| crystal | symmetry | method | calculated band-gap energy [eV] |
|---|---|---|---|
| Cu4Zr2Se5S | Cm | AM05 | 0.4 |